1. Y₄Se₃ (Pm3̄m): DFT-r2SCAN volume of the conventional unit cell 184.4 Å³, number of formula units Z 1